DFT results

BaHg2F6 [P-31m] by r2SCAN meta-GGA => in-plane electron effective mass m*ab 0.60 m0, c-axis electron effective mass 0.79 m0